Simulation summary

r²SCAN's bands fitted to HSE06's (with spin-orbit coupling) predicts that Au2InGaTe4 (space group Pccm) has a band gap of the bands used, in HSE06 with spin-orbit coupling of 1.16 eV.
r²SCAN's bands fitted to HSE06's (with spin-orbit coupling) gives AgPS (space group Pnma, orthorhombic) a band gap of the bands used, in HSE06 with spin-orbit coupling of 0.88 eV.
r²SCAN's bands fitted to HSE06's (with spin-orbit coupling) predicts that β-NaFeO2-type ZnGeN2 has a band gap of the bands used, in HSE06 with spin-orbit coupling of 3.30 eV.
r²SCAN's bands fitted to HSE06's (with spin-orbit coupling) gives BiInTe (space group Pnma, orthorhombic) a band gap of the bands used, in HSE06 with spin-orbit coupling of 0.37 eV.
r²SCAN's bands fitted to HSE06's (with spin-orbit coupling) predicts that Tl2CuCdScTe4 (space group C2/m, monoclinic) has a band gap of the bands used, in HSE06 with spin-orbit coupling of 0.97 eV.
r²SCAN's bands fitted to HSE06's (with spin-orbit coupling) predicts that SiTeS (space group Pbcm) (temperature: 600, bands: hse06, carriers: electrons, doping: 19) has a band gap of the bands used, in HSE06 with spin-orbit coupling of 1.91 eV.